DFT results

MgTaTeO6 [P-31c]
functional: DFT (r2SCAN)
electric field gradient V_zz at Mg: 0.31 ×10²¹ V/m²
asymmetry parameter η of the Mg EFG tensor: 0.00
Mg quadrupolar coupling magnitude: 1.50 MHz
highest zero-field quadrupole resonance frequency of the Mg nuclei: 0.451 MHz
electric field gradient V_zz at Ta: 20.2 ×10²¹ V/m²
asymmetry parameter η of the Ta EFG tensor: 0.00